Simulation summary

## CrFeB3 in Cmcm
r2SCAN results
optical reflectivity R at 450 nm: 48 %
optical reflectivity R at 550 nm: 54 %
optical reflectivity R at 633 nm: 52 %
optical reflectivity R at 650 nm: 52 %

## C26H46Si2 in P-1, no. 2
r2SCAN+rVV10 results
atomic volume: 8.4 A^3/atom